Computed values

HSE06+D3 predicts that trigonal Cl3ISr2 (P3m1) has a total magnetic moment of 0.00 μB/formula unit.

r²SCAN gives monoclinic Fe5P4Ti3 (Pm) a total magnetic moment of 0.00 μB/formula unit.

r²SCAN predicts that Mg2Ir3Sn (P63/mmc) has a total magnetic moment of 0.00 μB/formula unit.

r²SCAN gives tetragonal SiW2 (I4/mcm) a total magnetic moment of 0.00 μB/formula unit.

r²SCAN predicts that tetragonal PSeZr (P4/nmm) has a total magnetic moment of 0.00 μB/formula unit.

r2SCAN+U+rVV10 predicts that triclinic Br4FeRb2 (P-1) has a total magnetic moment of 0.00 μB/formula unit.

r2SCAN+rVV10 gives VSe5 (C2221) a total magnetic moment of 0.00 μB/formula unit.

HSE06+D3 gives trigonal GeS7Sb4 (P-3m1) a total magnetic moment of 0.00 μB/formula unit.

r2SCAN+rVV10 predicts that SrCdHf2O6 (R3) has a total magnetic moment of 0.00 μB/formula unit.

r2SCAN+rVV10 gives orthorhombic K6LaSb3 (Cmc21) a total magnetic moment of 0.00 μB/formula unit.

rVV10 predicts that orthorhombic BrCoS (Pmmn) has a total magnetic moment of 0.07 μB/formula unit.

HSE gives cubic O6ScY3 (Ia-3) a total magnetic moment of 0.00 μB/formula unit.

r2SCAN+rVV10 gives tetragonal I5KLa2 (I4/mcm) a total magnetic moment of 0.00 μB/formula unit.

GGA-PBEsol predicts that rhombohedral Ir2Os2Pt (R-3m) has a total magnetic moment of 0.00 μB/formula unit.

r²SCAN predicts that Rb4ZnO3 (P63/mmc) has a total magnetic moment of 0.00 μB/formula unit.

r²SCAN predicts that Ni3H5 (R-3m) has a total magnetic moment of 0.00 μB/formula unit.